Calculated properties

[PBEsol] Pt₅Pd (P4/mmm, #123): density of electronic states g(E) within roughly 0.2 eV on either side of the Fermi level = 1.821 states/eV per atom
[DD-r²SCANH] KNaBeGeCl₆ (R3, #146), -1% (0001) biaxial strain: computed Eg = 7.13 eV
[r2SCAN] NaInS₂ (R-3m, #166): ΔEf = -1.11 eV per atom
[r²SCAN with spin–orbit coupling] YNbRh₂Bi₂ (Pmn2₁, #31): spin-orbit-induced spin splitting in the valence band = 14 meV, k-linear spin-splitting coefficient of the valence band = 0.49 eV Å, spin splitting ΔCB = 67 meV, spin-splitting parameter α of the conduction band = 0.69 eV Å